First-principles data

compound  space group  method  calculated SOC-corrected minimum direct gap [eV]
Bi2Ni4Hf3Sb2  I-42m, tetragonal  r2SCAN meta-GGA  1.08
BaRb6I8  Fm-3m, cubic  r2SCAN+rVV10  4.26
NaKTeBr6  P312, trigonal  r2SCAN+rVV10  2.43
PtSrBr4  I-4m2, tetragonal  r2SCAN+rVV10  1.53
TiTlCsBr6  P312, trigonal  r2SCAN+rVV10  1.59
Pa2Ag2BaS7  I4/mmm, tetragonal  r2SCAN+rVV10  0.25
ScCuSrTe3  Cmcm, orthorhombic  r2SCAN+rVV10  0.53